## PdBi3 (No. 204)
r²SCAN+rVV10 results
energy above the convex hull: 38 meV per atom
atomization energy per atom: 3.15 eV per atom
density of states at the Fermi level: 0.51 per eV per atom
unrenormalized Sommerfeld coefficient γ0: 4.76 mJ/(mol K²)
density: 10.26 g/cm^3
formation energy with SOC: -0.085 eV per atom

## Hf2Sn (No. 194)
r²SCAN, harmonic results
upper-to-lower edge frequency ratio of the lowest phonon band gap (r2SCAN, 1 if no gap): 1
vibrational zero-point energy at the r²SCAN level: 22.5 meV per atom
lattice vibrational entropy (r2SCAN, T = 298 K): 121.2 J/(mol K)

## SrRh2B2 (No. 70)
DFT-r2SCAN results
entropy of lattice vibrations at 50 K: 8.5 J/(mol K)
entropy of lattice vibrations at 100 K: 33.5 J/(mol K)
entropy of lattice vibrations at 200 K: 82.0 J/(mol K)
entropy of lattice vibrations at 298 K: 119.5 J/(mol K)
entropy of lattice vibrations at 600 K: 197.5 J/(mol K)
entropy of lattice vibrations at 1000 K: 259.0 J/(mol K)

## MgInSn6 (P4/mmm)
DFT-r2SCAN results
energy above the convex hull: 183 meV per atom
atomization energy per atom: 2.82 eV per atom
density of states at the Fermi level: 0.51 per eV per atom
unrenormalized Sommerfeld coefficient γ0: 9.60 mJ/(mol K²)
density: 6.72 g/cm^3
formation energy with SOC: 0.139 eV per atom

## Y3Rh2Ag (101) (No. 123), 9.7 Å film
PBEsol+DMFT results
Sommerfeld parameter γ: 12.378 mJ/(mol K²)

## Hf2ZrN2 (No. 166)
DFT-r2SCAN results
entropy of lattice vibrations at 50 K: 7.5 J/(mol K)
entropy of lattice vibrations at 100 K: 32.5 J/(mol K)
entropy of lattice vibrations at 200 K: 81.0 J/(mol K)
entropy of lattice vibrations at 298 K: 119.0 J/(mol K)
entropy of lattice vibrations at 600 K: 198.0 J/(mol K)
entropy of lattice vibrations at 1000 K: 259.5 J/(mol K)

## Sc3Ni8Sn (No. 160)
DFT-r2SCAN results
energy above the convex hull: 11 meV per atom
atomization energy per atom: 4.82 eV per atom
density of states at the Fermi level: 0.82 per eV per atom
unrenormalized Sommerfeld coefficient γ0: 23.3 mJ/(mol K²)
density: 7.48 g/cm^3
formation energy with SOC: -0.436 eV per atom

## SrRu2O6 (P63/mcm)
DFT-r2SCAN results
constant-volume heat capacity (Cv, 50 K): 28.8 J/(mol K)
constant-volume heat capacity (Cv, 100 K): 69.3 J/(mol K)
constant-volume heat capacity (Cv, 200 K): 133.2 J/(mol K)
constant-volume heat capacity (Cv, 298 K): 170.1 J/(mol K)
constant-volume heat capacity (Cv, 600 K): 207.9 J/(mol K)
constant-volume heat capacity (Cv, 1000 K): 217.8 J/(mol K)